Computed values

formula, symmetry, theory, result
rhombohedral LuCd2SbO6, R3, r²SCAN, "conventional cell volume (hexagonal axes, 30 atoms) 385.8 Å³"
tetragonal Rb2CrF5, P4/mmm, GGA-PBEsol, conventional cell volume 148.3 Å³; number of formula units Z 1
trigonal VTcI6, P31m, r²SCAN+rVV10, volume of the unit cell 280.6 Å³; number of formula units Z 1
Na, Im-3m, PBE+D3, unit-cell volume 67.96 Å³; number of atoms in the cell 2; volume per atom 33.98 Å³
orthorhombic Hf2TaNbGe2, Immm, PET-OMAD-S (machine-learned potential), cell volume V (12 atoms) 214.7 Å³
monoclinic NaN3, C2/m, GGA-PBEsol, conventional cell volume 115.9 Å³; number of atoms in the cell 8
delta1-MoN, -, r²SCAN, cell volume V (Z = 1) 20.24 Å³
trigonal Ba3SrTaNbS9, P3m1, MACE-MPA-0 (machine-learned potential), volume of the unit cell 416.3 Å³; number of formula units Z 1
hexagonal ZnSe, P6222, PBE+D3(BJ), volume of the conventional unit cell 122.2 Å³; number of formula units Z 3; volume per atom 20.36 Å³
monoclinic BiSb3O8, C2, r²SCAN, volume of the conventional unit cell 311.3 Å³; number of atoms in the cell 24
monoclinic Ti2SiGe3, C2, r²SCAN, volume of the conventional unit cell 184.4 Å³; number of formula units Z 2; volume per atom 15.37 Å³
orthorhombic HfZrON2, Ibca, r²SCAN, volume of the unit cell 1028 Å³; number of atoms in the cell 80
monoclinic ZrSn2TeSSe4, Cm, r²SCAN+D3(BJ), volume of the conventional unit cell (Z = 2) 484.9 Å³; volume per atom 26.94 Å³
fluorite CaF2, -, LDA+U, unit-cell volume 152.0 Å³; number of atoms in the cell 12
B1 HfC, -, r²SCAN, conventional cell volume (8 atoms) 99.93 Å³
TbPtP, P-6m2, GGA-PBEsol, unit cell volume (Z = 1) 55.86 Å³
rhombohedral ordered Sn0.4Si0.1Ge0.5, R3m, GFN1-xTB (tight binding), "conventional cell volume (hexagonal axes, 30 atoms) 828.2 Å³"
rhombohedral Mg2Cd3S4Se, R3m, r²SCAN+SOC, volume of the unit cell (hexagonal axes) 748.3 Å³; number of formula units Z 3
orthorhombic NaAs3O4I2, Amm2, r²SCAN, conventional cell volume (20 atoms) 359.3 Å³
orthorhombic NbOBr3, Imm2, r²SCAN+D4, cell volume (Z = 4) 560.4 Å³
Hf2SnC MAX phase, -, optB86b-vdW, cell volume 137.7 Å³; number of formula units Z 2
orthorhombic Tl2AgICl2, Cmmm, r²SCAN, unit cell volume (Z = 2) 363.0 Å³
hexagonal SnMgSe2, P-6m2, rVV10, volume of the unit cell (Z = 2) 263.9 Å³; volume per atom 32.99 Å³
hexagonal Al3Y2GaN6, P-6m2, r²SCAN, cell volume V 154.1 Å³; number of formula units Z 1
CaAgCd, Pnma, r²SCAN, unit cell volume (12 atoms) 289.9 Å³
WMo3Si8, P4/mmm, r²SCAN, unit-cell volume 160.4 Å³; number of formula units Z 1
cubic AuSb2, Fm-3m, r²SCAN+D3(BJ), cell volume 313.5 Å³; number of formula units Z 4; volume per atom 26.12 Å³
cubic CuSnSb, F-43m, HSE, unit-cell volume 278.4 Å³; number of atoms in the cell 12
rhombohedral CuHg3Br7, R-3, r²SCAN+rVV10, unit cell volume (hexagonal axes) 1854 Å³; number of formula units Z 6
Sn2Ge5Si, I-4, HSEsol, cell volume V 392.2 Å³; number of atoms in the cell 16
monoclinic Rh5Ge, C2/m, r²SCAN, volume of the unit cell (12 atoms) 165.8 Å³
CaC2-I, I4/mmm, MACE-MPA-0 (machine-learned potential), cell volume V (6 atoms) 98.18 Å³